First-principles data

1. half-Heusler TaFeSb (space group F-43m), holes: r²SCAN+SOC (remark: The undoped crystal's own electrons and holes change the coefficient by 10 μV/K or more up to 10¹⁸ per cm³ at 900 K, and the second set's often at heavier doping and lower temperature too. Those values hang on the gap, and on giving electrons and holes the same relaxation time. HSE06 gives these bands a gap of 1.57 eV) 900 K Seebeck coefficient when doped to 1e+18 carriers per cubic centimeter 461 μV K⁻¹, 900 K Seebeck coefficient when doped to 1e+19 carriers per cubic centimeter 612 μV K⁻¹, 900 K Seebeck coefficient when doped to 1e+20 carriers per cubic centimeter 421 μV K⁻¹, 900 K Seebeck coefficient when doped to 1e+21 carriers per cubic centimeter 232 μV K⁻¹
2. AgAlTeS (space group Cc), holes: r²SCAN+SOC 900 K Seebeck coefficient when doped to 1e+18 carriers per cubic centimeter 752 μV K⁻¹, 900 K Seebeck coefficient when doped to 1e+19 carriers per cubic centimeter 554 μV K⁻¹, 900 K Seebeck coefficient when doped to 1e+20 carriers per cubic centimeter 358 μV K⁻¹, 900 K Seebeck coefficient when doped to 1e+21 carriers per cubic centimeter 172 μV K⁻¹
3. monoclinic GaAl₂N₃ (space group Cm, monoclinic), conduction-band electrons: HSE06+SOC 900 K Seebeck coefficient when doped to 1e+18 carriers per cubic centimeter -472 μV K⁻¹, 900 K Seebeck coefficient when doped to 1e+19 carriers per cubic centimeter -278 μV K⁻¹, 900 K Seebeck coefficient when doped to 1e+20 carriers per cubic centimeter -111 μV K⁻¹
4. monoclinic AlNbO₄ (space group C2/m, monoclinic), holes: r²SCAN+SOC (remark: The holes are so heavy that they may hop rather than move in bands, which the calculation assumes) 900 K Seebeck coefficient when doped to 1e+18 carriers per cubic centimeter 886 μV K⁻¹, 900 K Seebeck coefficient when doped to 1e+19 carriers per cubic centimeter 688 μV K⁻¹, 900 K Seebeck coefficient when doped to 1e+20 carriers per cubic centimeter 489 μV K⁻¹, 900 K Seebeck coefficient when doped to 1e+21 carriers per cubic centimeter 291 μV K⁻¹
5. monoclinic ordered GeSe₀.₅S₀.₅ (space group P2₁/m, monoclinic), conduction-band electrons: HSE06+SOC 900 K Seebeck coefficient when doped to 1e+18 carriers per cubic centimeter -706 μV K⁻¹, 900 K Seebeck coefficient when doped to 1e+19 carriers per cubic centimeter -508 μV K⁻¹, 900 K Seebeck coefficient when doped to 1e+20 carriers per cubic centimeter -311 μV K⁻¹, 900 K Seebeck coefficient when doped to 1e+21 carriers per cubic centimeter -126 μV K⁻¹
6. Ba3V2S8 (space group R-3m), holes: r²SCAN+SOC 900 K Seebeck coefficient when doped to 1e+18 carriers per cubic centimeter 728 μV K⁻¹, 900 K Seebeck coefficient when doped to 1e+19 carriers per cubic centimeter 533 μV K⁻¹, 900 K Seebeck coefficient when doped to 1e+20 carriers per cubic centimeter 338 μV K⁻¹, 900 K Seebeck coefficient when doped to 1e+21 carriers per cubic centimeter 162 μV K⁻¹
7. orthorhombic HgCd₂S₃ (space group Cmc2₁, orthorhombic), conduction-band electrons: HSE06+SOC 900 K Seebeck coefficient when doped to 1e+18 carriers per cubic centimeter -395 μV K⁻¹, 900 K Seebeck coefficient when doped to 1e+19 carriers per cubic centimeter -207 μV K⁻¹, 900 K Seebeck coefficient when doped to 1e+20 carriers per cubic centimeter -73 μV K⁻¹
8. orthorhombic Hg₃SeS₂ (space group Cmc2₁, orthorhombic), conduction-band electrons: HSE06+SOC 900 K Seebeck coefficient when doped to 1e+18 carriers per cubic centimeter -133 μV K⁻¹, 900 K Seebeck coefficient when doped to 1e+19 carriers per cubic centimeter -111 μV K⁻¹